Simulation summary

| Compound | Space group | System | Theory | Remark | Magnetization M [μB/atom] |
|---|---|---|---|---|---|
| EuAuIn2 | Cmcm | - | PBE | - | 1.76 |
| KNaRh2O4 | P2/m | - | r²SCAN | - | 0.00 |
| CaCrP | #129 | - | r2SCAN+rVV10 | - | 0.00 |
| NaTlCa2S4 | #65 | - | r2SCAN+rVV10 | - | 0.00 |
| LuO(OH) | #113 | - | r2SCAN+D4 | - | 0.00 |
| Pb3HgBr6 | #11 | - | r²SCAN | - | 0.00 |
| SrMgIn2O5 | #63 | - | r²SCAN | - | 0.00 |
| AcIn | #221 | - | r²SCAN | - | 0.00 |
| GaAsBr | #164 | - | r2SCAN+rVV10 | - | 0.00 |
| Ba5Al4SnO13 | P63/mmc | - | r²SCAN | - | 0.00 |
| Ba3Sn2O5(OH)4 | #12 | - | r²SCAN | - | 0.00 |
| FeSe2 | Pnnm | on the lattice of FeTe2 | PBEsol | doubtful | 0.55 |
| LaPdCd4 | #63 | - | PBE | - | 0.00 |
| Ta3B8 | #191 | - | r²SCAN | - | 0.00 |
| FePS | #14 | - | r²SCAN | - | 0.00 |
| VC2 | #191 | in the unit cell of VB2 | r²SCAN | - | 0.29 |